BiZn2Ba2SbF2 (space group P4mm, no. 99) by MS0 => volume of the unit cell 196.8 Å³, number of formula units Z 1
delta-hafnium(III) nitride by PET-OMat-S (machine-learned potential) => volume of the unit cell (8 atoms) 93.20 Å³, volume per atom 11.65 Å³
Sn2SrRb2S4 (space group C2/m, no. 12) by r2SCAN => volume of the unit cell 550.1 Å³, number of formula units Z 2, volume per atom 30.56 Å³
CoW2 (space group Fmmm, no. 69) by PBEsol => volume of the unit cell (12 atoms) 165.3 Å³, volume per atom 13.78 Å³
GeSiO4 (space group F-43m, no. 216) by PET-OMat-S (machine-learned potential) => volume of the unit cell 460.1 Å³, number of formula units Z 4
Be2Zn2S3Se (space group P3m1) by PET-OMat-S (machine-learned potential) => volume of the unit cell 144.9 Å³, number of formula units Z 1, volume per atom 18.12 Å³
Rh2BaAsP (space group I4mm, no. 107) by PBEsol => volume of the unit cell (10 atoms) 201.3 Å³, volume per atom 20.13 Å³
strontium thioaluminate (space group Fddd, no. 70) by r2SCANh => volume of the unit cell 5248 Å³, number of atoms in the cell 224, volume per atom 23.43 Å³
SnBa2S3 (space group C2/c, no. 15) by PBEsol => volume of the unit cell 707.9 Å³, number of atoms in the cell 24
molybdenum diphosphide (space group Pm, no. 6) by r2SCAN => volume of the unit cell 202.9 Å³, number of formula units Z 4
GaInZnSe2Te2 (space group C2, no. 5) by r2SCAN => volume of the unit cell 410.0 Å³, number of formula units Z 2, volume per atom 29.28 Å³
Mg18LuLiSe16S4 (space group P4/m, no. 83) by r2SCAN+rVV10 => volume of the unit cell (Z = 1) 793.6 Å³
NaCl-type lanthanum monoantimonide by MS2 => volume of the unit cell (8 atoms) 272.9 Å³
SnHgCuAgS4 (space group I-4, no. 82) by HSE06 => volume of the unit cell (16 atoms) 370.2 Å³, volume per atom 23.14 Å³
LiRhAl2 (space group Fm-3m) by r2SCAN => volume of the unit cell (Z = 4) 215.2 Å³
ordered Sr0.2Ca0.8O (space group C2/m, no. 12) by r2SCAN => volume of the unit cell 289.2 Å³, number of atoms in the cell 20
Ba2ZnMoO6 (space group Fm-3m) by RPBE => volume of the unit cell (40 atoms) 565.7 Å³
U2Li9S8 (space group R-3m, no. 166) by r2SCAN => volume of the unit cell (hexagonal axes, 57 atoms) 1080 Å³, volume per atom 18.94 Å³
mercury(II) selenide (space group C2/m, no. 12) by rVV10 => volume of the unit cell 210.6 Å³, number of formula units Z 4
CdBa2As2 (space group Cmc21, no. 36) by r2SCAN+SOC => volume of the unit cell (Z = 4) 657.2 Å³, volume per atom 32.86 Å³
Ge3Te4 (space group R-3m, no. 166) by vdW-DF3-opt2 => volume of the unit cell (hexagonal axes) 575.2 Å³, number of formula units Z 3
Heusler SnCuRh2 (space group Fm-3m, no. 225) by HSEsol+SOC => volume of the unit cell (Z = 4) 225.9 Å³
CdHgSe2 (space group Pmn21) by r2SCAN => volume of the unit cell 234.6 Å³, number of atoms in the cell 8
Al4Cu2AsPSe4 (space group C222, no. 21) by r2SCAN => volume of the unit cell (24 atoms) 518.4 Å³, volume per atom 21.60 Å³
Pt4SbTe3Cl (space group R-3m, no. 166) by r2SCAN => volume of the unit cell (hexagonal axes) 1511 Å³, number of formula units Z 6
Co4MoHf (space group F-43m, no. 216) by optB88-vdW => volume of the unit cell (24 atoms) 302.8 Å³
manganese gallium nitride (space group Pm-3m, no. 221) by PBEsol => volume of the unit cell (5 atoms) 51.68 Å³, volume per atom 10.34 Å³
V4HfO6 (space group P-31m, no. 162) by r2SCAN+U => volume of the unit cell (11 atoms) 119.1 Å³
cubic plumbous fluoride by LDA => volume of the unit cell 195.6 Å³, number of formula units Z 4, volume per atom 16.30 Å³
SnTiLi8O8 (space group Amm2, no. 38) by MACE-MPA-0 (machine-learned potential) => volume of the unit cell 384.9 Å³, number of atoms in the cell 36
Pt2Mo2S5Te3 (space group P3m1, no. 156) by HSE06+D3(BJ) => volume of the unit cell 230.3 Å³, number of formula units Z 1, volume per atom 19.19 Å³
Mo4W5 (space group I4/mmm, no. 139) by EAM (force field) => volume of the unit cell (18 atoms) 285.0 Å³